{"compound": "TiV2N", "space_group": "P4/nmm", "method": "r2SCAN+D3(BJ)-ATM", "conventional cell volume [Å³]": 92.12, "number of atoms in the cell": 8}
{"compound": "CaMgS2", "space_group": "P4/mmm", "method": "DFT-PBEsol", "conventional cell volume (4 atoms) [Å³]": 80.31, "volume per atom [Å³]": 20.08}
{"compound": "AuAg2Bi2", "space_group": "Cmce", "method": "DFT-PBEsol", "conventional cell volume (20 atoms) [Å³]": 450.5}
{"compound": "PtGa", "space_group": "Pm-3m", "method": "DFT-r2SCAN", "conventional cell volume [Å³]": 29.76, "number of formula units Z": 1}
{"compound": "TaNb3Co8Al4", "space_group": "Pm-3m", "method": "DFT-PBEsol", "conventional cell volume [Å³]": 204.3, "number of atoms in the cell": 16}
{"compound": "Hg4TeSeS2", "space_group": "Cm", "method": "DFT-PBEsol", "conventional cell volume (16 atoms) [Å³]": 455.4, "volume per atom [Å³]": 28.46}
{"compound": "BaPt2Al2", "space_group": "I4/mmm", "method": "DFT-PBEsol", "conventional cell volume [Å³]": 206.7, "number of atoms in the cell": 10}
{"compound": "Sc2PdCuAl4", "space_group": "Amm2", "method": "DFT-r2SCAN", "conventional cell volume [Å³]": 268.0, "number of atoms in the cell": 16}
{"compound": "TaW6", "space_group": "Fmmm", "method": "EAM (force field)", "conventional cell volume [Å³]": 450.8, "number of atoms in the cell": 28, "volume per atom [Å³]": 16.10}
{"compound": "HfCl4", "space_group": "P2/c", "method": "PBE+D3(BJ)", "conventional cell volume (Z = 2) [Å³]": 272.8, "volume per atom [Å³]": 27.28}
{"compound": "Co2BPSe6", "space_group": "P4_2nm", "method": "r2SCAN+rVV10", "conventional cell volume [Å³]": 447.8, "number of formula units Z": 2, "volume per atom [Å³]": 22.39}
{"compound": "AsGaAl2N4", "space_group": "Pm", "method": "MACE-MPA-0 (machine-learned potential)", "conventional cell volume (8 atoms) [Å³]": 97.94}
{"compound": "antifluorite sodium oxide", "method": "vdW-DF-cx", "conventional cell volume [Å³]": 173.5, "number of atoms in the cell": 12}
{"compound": "ZrNbO4F", "space_group": "P222_1", "method": "DFT-HSE06", "conventional cell volume (14 atoms) [Å³]": 185.5, "volume per atom [Å³]": 13.25}
{"compound": "Pd2NiSi6", "space_group": "Immm", "method": "DFT-PBEsol", "conventional cell volume [Å³]": 268.0, "number of atoms in the cell": 18}
{"compound": "MnO(OH)", "space_group": "Pnma", "method": "r2SCAN+rVV10", "conventional cell volume (Z = 4) [Å³]": 138.1, "volume per atom [Å³]": 8.630}